Calculated properties

PBEsol gives Zn$_2$Cd$_3$SeTe$_4$ [No. 44] a volume of the unit cell of 606.3 Å³ and a number of atoms in the cell of 20. LDA gives Al$_2$GaInSe$_6$ [No. 146] a volume of the unit cell (hexagonal axes) of 643.0 Å³, a number of atoms in the cell of 30 and a volume per atom of 21.43 Å³. PBEsol predicts that NiNa$_2$O$_2$ [No. 166] has a volume of the unit cell (hexagonal axes) of 203.7 Å³ and a number of atoms in the cell of 15. PBEsol gives Zr$_2$GeSiO$_8$ [No. 143] a volume of the unit cell of 287.8 Å³ and a number of formula units Z of 1.